{"formula": "CoRh2Pt", "sg": "I-4m2", "xc": "GGA-PBEsol", "cell volume V (Z = 2) [Å³]": 105.9, "volume per atom [Å³]": 13.24}
{"formula": "AgCuAl", "sg": "P3m1", "xc": "GGA-PBEsol", "cell volume [Å³]": 43.62, "number of atoms in the cell": 3, "volume per atom [Å³]": 14.54}